Simulation summary

Within DFT-r2SCAN, BeAlSiO3N (#11) is found to have a density of 3.02 g/cm3, a signed distance to the hull of all other phases (positive above) of 40 meV per atom and an E_coh of 6.28 eV atom⁻¹. MgMnV(PO4)2F2 (#2) was studied in r2SCAN+U, where its density equals 3.34 g/cm3 and its signed distance to the hull of all other phases (positive above) equals 50 meV per atom.